Calculated properties

Within r²SCAN, Ca2Ir3PdAs4 (P-4m2) is found to have a perceptual lightness L* of 72, a CIELAB a* of 7, a CIELAB b* (+ yellow, − blue) of 7 and a chroma in the CIE L*a*b* colour space of 10.